r2SCAN gives Cu₇In in Fm3̄m an elastic constant (C11) of 175 GPa, an elastic constant (C12) of 126 GPa and an elastic constant (C44) of 78.9 GPa.